formula, symmetry, functional, result, measured
Ho2Ni3B6, Cmmm, r2SCAN, crystal density 8.33 g/cm3; energy above the lowest-energy combination of other phases -5 meV per atom; DOS at E_F 0.31 per eV per atom, -
Sr3CaO4, R-3m, r2SCAN+rVV10, crystal density 4.72 g/cm3; energy above the lowest-energy combination of other phases 21 meV per atom; crystal binding energy relative to isolated atoms 5.51 eV atom⁻¹, -
LaIr4Sn3As9, R3, r2SCAN+rVV10, crystal density 9.61 g/cm3; energy above the lowest-energy combination of other phases 1 meV per atom; crystal binding energy relative to isolated atoms 4.88 eV atom⁻¹, -
L10 CoPt, P4/mmm, r2SCAN, crystal density 15.79 g/cm3; crystal binding energy relative to isolated atoms 5.34 eV atom⁻¹; DOS at E_F 0.70 per eV per atom, "CoPt (phase not stated): density = 15.74 g/cm³ (annealed, partially ordered)"
LiCdGa, P6/mmm, r2SCAN, crystal density 5.51 g/cm3; crystal binding energy relative to isolated atoms 1.98 eV atom⁻¹; DOS at E_F 0.285 per eV per atom, -
BiUO4, R-3m, r2SCAN+rVV10, crystal density 10.48 g/cm3; energy above the lowest-energy combination of other phases -35 meV per atom; crystal binding energy relative to isolated atoms 5.99 eV atom⁻¹, -
Cs2SrCdBr6, P-3m1, r2SCAN+rVV10, crystal density 4.24 g/cm3; crystal binding energy relative to isolated atoms 3.24 eV atom⁻¹, -
Ba4Ta2WO12, R-3m, r2SCAN, crystal density 7.80 g/cm3; energy above the lowest-energy combination of other phases 32 meV per atom; crystal binding energy relative to isolated atoms 6.62 eV atom⁻¹, -